Simulation summary

r2SCAN+DMFT at 600 K with a fixed double counting, paramagnetic predicts that Sm2CrNiSi4 (Pmmn) (double counting: fixed, bands: r2scan, kelvin: 600) (remark: 4f levels left out; 4f moments left out) has a paramagnet's gap by DMFT of 0.0 eV, a lasting local moment by DMFT of 2.07 μB and an instantaneous local moment by DMFT of 2.8 μB. DFT-HSE06 predicts that CsRbHCl (R3m) has a lowest optical phonon at the zone centre (negative if imaginary) of 47.36 cm⁻¹. r2SCAN+SOC gives monoclinic NbPt₂Ge₃ (Pm, monoclinic) a calculated band gap of 0.00 eV. DFT-r2SCAN predicts that orthorhombic CaAg₂ZnGa (Imm2, orthorhombic) has an absorption of a small sphere in water (400 to 700 nm) of 25 μm²/μm³ and an absorption of a small sphere in water (700 to 1350 nm) of 3.7 μm²/μm³. DFT-HSE06 predicts that a neutral copper-on-platinum antisite (Cu_Pt) (4-fold site) in tetragonal Ba₂Pt₃CuGe₄ (P-4m2, tetragonal) (supercell of 30 atoms) has a density of states within about 0.4 eV of the Fermi level of 0.403 states/eV per atom. r2SCAN+U shifted to the HSE06 gap gives orthorhombic Na₂MnSi₂O₆ (Pnnm, orthorhombic) an onset of direct absorption at 1 per μm of 5.07 eV, a calculated onset above band gap of 1.41 eV, an onset of direct absorption at 10 per μm of 6.93 eV, a direct absorption at 589 nm of 0.00 per μm and an efficiency of an ideal solar cell 0.5 μm thick by direct absorption of 0.0 %. DFT-r2SCAN predicts that Rb2K2PuO6 (C2/m) has a r2SCAN gap without the coupling of 0.81 eV. DFT-r2SCAN gives hexagonal Dy₃NiGaSe₇ (P6₃, hexagonal) a vibrational free energy (50 K) of 24 meV/atom, a vibrational free energy (100 K) of 19 meV/atom, a vibrational free energy (200 K) of -5 meV/atom, a vibrational free energy (298 K) of -40 meV/atom, a vibrational free energy (600 K) of -192 meV/atom and a vibrational free energy (1000 K) of -453 meV/atom.